Calculated properties

sX-LDA predicts that the (010) surface of CdZn4Te5 [Cm] (6.5 Å film) has a surface ionisation energy of 5.86 eV.

r²SCAN gives the (11-20) GaAlF6 surface [R-3] (outermost layer 2 F, subsurface F, from the bulk band edges) a surface ionisation energy of 12.52 eV.

HSE predicts that the (010) Ca2BiVO6 surface [Cmc2_1] (outermost layer half a plane of O, subsurface VO, from the bulk band edges) has a surface ionisation energy of 7.39 eV.

HSE predicts that the (512) surface of Ba3SrCa2Te6 [C2/m] (ending in BaCaTe2 (out of Ba3SrCa2Te6) over Ba2Ca2Te4 (out of Ba3SrCa2Te6) and Ba3SrCa2Te6, from the bulk band edges) has a surface ionisation energy of 4.77 eV.

r²SCAN+rVV10 predicts that the (100) TeSe2 surface [C2] has a surface ionisation energy of 5.29 eV.

HSE gives the (110) maricite-type AgMgVO4 surface (outermost layer O, subsurface O, from the bulk band edges) a surface ionisation energy of 7.85 eV.

r²SCAN gives the (110) Na2SrMg(PO4)2 surface [C2/c] (outermost layer O (out of NaPO2), subsurface O, NaPO, NaPO (out of NaPO2) and O, from the bulk band edges) a surface ionisation energy of 7.21 eV.

HSE gives the (010) Ba2LaInTe5 surface [Cmc2_1] (outermost layer LaTe, subsurface Te, from the bulk band edges) a surface ionisation energy of 5.14 eV.

r²SCAN predicts that the (211) Cu2ScO4 surface [I4_1/a] (outermost layer Cu, subsurface O, from the bulk band edges) has a surface ionisation energy of 5.09 eV.

r²SCAN predicts that the (10-10) zinc oxide surface [P6_3mc] (outermost layer ZnO, subsurface ZnO, from the bulk band edges) has a surface ionisation energy of 6.09 eV. Experimentally, ZnO (zincite, P63mc) has a surface ionisation energy of 7.8 eV (film, nanostructure, nanocrystalline coating, surface not cleaned in vacuum, XPS valence band edge).

r²SCAN predicts that the (01-12) surface of Ca4GeSi [R-3m] (ending in 2 Ca over GeSi, from the bulk band edges) has a surface ionisation energy of 2.95 eV.

HSE gives the (101) Ba4P2O surface [I4/mmm] (outermost layer Ba, subsurface P, from the bulk band edges) a surface ionisation energy of 2.33 eV.

HSE predicts that the (11-20) surface of La3BeVS7 [P63] (ending in La over LaS2, from the bulk band edges) has a surface ionisation energy of 4.45 eV.

LDA predicts that the (11-20) strontium metatantalate surface [P-31m] (film 10.6 angstroms in thickness) has a surface ionisation energy of 7.89 eV.

r²SCAN predicts that the (001) CaTiN2 surface [Pmmn] (outermost layer Ca, subsurface N, from the bulk band edges) has a surface ionisation energy of 3.13 eV.

r²SCAN+U gives the (110) wolframite-type manganese tungstate surface (outermost layer O, subsurface O, from the bulk band edges) a surface ionisation energy of 7.34 eV.

r²SCAN gives the (11-20) InGaAlAs3 surface [P3m1] (film 8.2 angstroms in thickness) a surface ionisation energy of 5.34 eV.

HSE gives the (010) barium metavanadate surface [C2/m] (film 7.5 angstroms in thickness) a surface ionisation energy of 7.82 eV.

r²SCAN predicts that the (101) SnGe2O6 surface [P4_2/mnm] has a surface ionisation energy of 8.20 eV.

HSE predicts that the (10-11) Y2AgCuO4 surface [P-6m2] (outermost layer half a plane of Y, subsurface O, from the bulk band edges) has a surface ionisation energy of 3.79 eV.

r²SCAN gives a (100)-oriented surface of galena (lead sulfide) a surface ionisation energy of 4.41 eV. Experimentally, PbS (Fm-3m) has a surface ionisation energy of 5 eV (photoemission threshold).

HSE predicts that the (101) surface of Ruddlesden–Popper Sr3Ti2O7 [I4/mmm] (ending in half a plane of O over TiO, O and Sr, from the bulk band edges) has a surface ionisation energy of 5.99 eV.

HSE predicts that the (010) AgInTiS3 surface [Cmcm] (film 15.1 angstroms in thickness) has a surface ionisation energy of 4.45 eV.

r²SCAN gives the (110) surface of Lu2O3 [Ia-3] (ending in Lu4O6 over O, from the bulk band edges) a surface ionisation energy of 5.00 eV.

HSE predicts that the V_O[0] defect in a sheet of CaO4Cl2 (simulation box of 28 atoms) (remark: doubtful) has an ionisation energy of 5.63 eV.

HSE predicts that the (10-14) NiPtF6 surface [R-3] (outermost layer half a plane of F, subsurface half a plane of F and NiPtF2, from the bulk band edges) has a surface ionisation energy of 10.37 eV.

N12-SX gives the (100) NaBaAgSnSe4 surface [I-4] (film 3.7 angstroms in thickness) a surface ionisation energy of 6.18 eV.

HSE gives the (110) antifluorite sodium telluride surface (outermost layer Na2Te, subsurface Na2Te, from the bulk band edges) a surface ionisation energy of 5.21 eV.

r²SCAN+rVV10 gives the (10-14) PbSnTe2 surface [R-3m] a surface ionisation energy of 4.44 eV.

PBEsol+D3(BJ) gives the (010) SiGeO4 surface [Cmmm] (film 12.3 angstroms in thickness) a surface ionisation energy of 7.83 eV.

r²SCAN gives the (101) surface of tetragonal ZrOS [P4/nmm] (ending in S over O, from the bulk band edges) a surface ionisation energy of 6.43 eV.

r²SCAN gives the (103) praseodymium oxytelluride surface [I4/mmm] (outermost layer O, subsurface Pr2Te, from the bulk band edges) (remark: 4f levels left out) a surface ionisation energy of 4.34 eV.